Computed values

When the Ca-Ni compound Ca3Ni2 (Cmmm, #65) is calculated with DFT-r2SCAN, the unit cell volume (10 atoms) is 255.3 Å³.

We ran MACE-MPA-0 (machine-learned potential) on CsCl-type RhMg (Pm-3m, #221) and found that its unit cell volume is 30.79 Å³ and its number of formula units Z is 1.

We ran DFT-r2SCAN on RbLi2P (Pmmn) and found that its cell volume V is 187.0 Å³ and its number of atoms in the cell is 8.

When the Sr-Ca compound SrCa (Pmmn, #59) is calculated with DFT-r2SCAN, the volume of the conventional unit cell is 197.9 Å³, the number of formula units Z is 2 and the volume per atom is 49.47 Å³.

When ZnMgGeSiO6 (Cc, #9) is calculated with rigid-ion Morse (force field), the unit cell volume is 469.1 Å³ and the number of formula units Z is 4.

When HgZn2Te3 (mercury zinc telluride) (Imm2, #44) is calculated with DFT-r2SCAN, the unit-cell volume (12 atoms) is 367.9 Å³.

We ran DFT-r2SCAN on the Ti-Mo-Nb-Ru compound Ti2MoNbRu4 (Pmmm, #47) and found that its conventional cell volume (8 atoms) is 118.1 Å³.

When La2BiAlO6 (lanthanum bismuth aluminum oxide) (P4/mmm, #123) is calculated with SevenNet-0 (machine-learned potential), the unit cell volume (10 atoms) is 144.0 Å³.

We ran DFT-r2SCAN on YbCuGe (ytterbium copper germanide) (P63/mmc, #194) and found that its unit cell volume (Z = 2) is 114.7 Å³.

We ran DFT-r2SCAN on the Cs-Sn compound CsSn (C2/c, #15) and found that its unit cell volume is 1580 Å³ and its number of atoms in the cell is 32.

We ran DFT-PBE on Cu2AuAg (Pmm2) and found that its unit cell volume (4 atoms) is 60.92 Å³.

When Mg3S2Se (I-4m2, #119) is calculated with MACE-MPA-0 (machine-learned potential), the cell volume is 295.4 Å³ and the number of atoms in the cell is 12.

We ran PBE+D3(BJ) on Al2AsBi (P3m1, #156) and found that its cell volume is 109.4 Å³, its number of atoms in the cell is 4 and its volume per atom is 27.34 Å³.

When InGa3O6 (Cm) is calculated with DFT-r2SCAN, the unit cell volume (20 atoms) is 228.8 Å³.

We ran HSE12s on the Ta-Zn-Al compound TaZnAl2 (P4/mmm, #123) and found that its unit-cell volume (4 atoms) is 61.58 Å³.

When ZnGe2Sb2 (C2/m, #12) is calculated with r2SCAN+rVV10, the cell volume (Z = 4) is 541.6 Å³ and the volume per atom is 27.08 Å³.

We ran PET-MAD-S 1.6 (machine-learned potential) on InAl3Sb4 (Pmm2) and found that its unit-cell volume (8 atoms) is 235.0 Å³ and its volume per atom is 29.38 Å³.

We ran DFT-PBEsol on NbW3Si3Ge (Pmm2) and found that its unit cell volume is 119.8 Å³ and its number of atoms in the cell is 8.

When Sn8S3Se5 (C2/m) is calculated with PET-MAD-S 1.6 (machine-learned potential), the volume of the conventional unit cell (32 atoms) is 844.4 Å³.

When TaN (tantalum(III) nitride) (P63/mmc, #194) is calculated with r2SCAN+SOC, the unit cell volume is 42.95 Å³ and the number of formula units Z is 2.

When Na2RbBO3 (Pmmn, #59) is calculated with DFT-r2SCAN, the unit cell volume (Z = 2) is 211.8 Å³ and the volume per atom is 15.13 Å³.

When Cu2CdSnS4 (Aem2) is calculated with DFT-r2SCAN, the volume of the conventional unit cell (Z = 4) is 684.9 Å³ and the volume per atom is 21.40 Å³.

We ran WC on Ba2ZrPbO6 (P4/mmm) and found that its conventional cell volume is 153.4 Å³, its number of atoms in the cell is 10 and its volume per atom is 15.34 Å³.

When FeNi3B2 (iron nickel boride) (Fmm2, #42) is calculated with DFT-PBEsol, the cell volume (24 atoms) is 204.9 Å³.